Calculations on InYSe3 (Pnma, No. 62) with r²SCAN+rVV10 yield a conventional cell volume of 477.8 Å³ and a number of atoms in the cell of 20.
Calculations on WC-type MoP with r2SCAN yield a conventional cell volume of 28.93 Å³ and a number of atoms in the cell of 2.
Calculations on In2Sb2S3Te3 (Pm, No. 6) with rev-vdW-DF2 yield a conventional cell volume of 275.8 Å³ and a number of formula units Z of 1.
Calculations on SrSi3 (I4/mmm, No. 139) with r2SCAN yield a conventional cell volume of 656.3 Å³ and a number of atoms in the cell of 32.
With r²SCAN+rVV10, we obtain for NpAgRbSe3 (Cmcm, No. 63) a conventional cell volume (Z = 4) of 677.0 Å³.
Calculations on NbAlO4 (P-4m2, No. 115) with PET-OMAD-S (machine-learned potential) yield a conventional cell volume (Z = 1) of 58.63 Å³.
With SevenNet-l3i5 (machine-learned potential), we obtain for Al4CN2S (I-42m, No. 121) a conventional cell volume (16 atoms) of 203.6 Å³.
Calculations on Cu5Ag (P4/mmm, No. 123) with HSE06 yield a conventional cell volume of 78.00 Å³, a number of formula units Z of 1 and a volume per atom of 13.00 Å³.
With SevenNet-0 (machine-learned potential), we obtain for GaCo2Ge (Fm-3m, No. 225) a conventional cell volume of 192.5 Å³ and a number of formula units Z of 4.
With SevenNet-0 (machine-learned potential), we obtain for AlPtCoTi (I-4m2, No. 119) a conventional cell volume (8 atoms) of 110.2 Å³.
With r²SCAN+rVV10, we obtain for K3BAs2 (C2/c, No. 15) a conventional cell volume (Z = 4) of 727.2 Å³.
Calculations on CrGaMgS4 (Imma, No. 74) with r2SCAN yield a conventional cell volume of 536.8 Å³ and a number of formula units Z of 4.
Calculations on In2SiO5 (C2/c, No. 15) with r2SCAN yield a conventional cell volume (64 atoms) of 798.7 Å³ and a volume per atom of 12.48 Å³.
With PET-OMat-S (machine-learned potential), we obtain for ZnAgMn (P4/nmm, No. 129) a conventional cell volume (Z = 2) of 88.28 Å³ and a volume per atom of 14.71 Å³.
With HSE06+D3, we obtain for InN2H7F2 (C2/m, No. 12) a conventional cell volume (24 atoms) of 219.4 Å³.
With PBE, we obtain for TiMgO3 (R3m, No. 160) (remark: doubtful: the cell isn't fully relaxed) a conventional cell volume (hexagonal axes) of 179.7 Å³ and a number of atoms in the cell of 15.